Simulation summary

- Sr12Si3GeO4 (space group Pm): MS-B86bl computed band gap 0.59 eV
- Rb2SnO2S (space group Cmcm): HSE06 hybrid DFT computed band gap 3.44 eV
- Ba3PbBr8 (space group I4/mmm): HSE06 hybrid DFT computed band gap 4.65 eV
- Ag2CdSiO4 (space group I-4): r2SCAN meta-GGA computed band gap 0.25 eV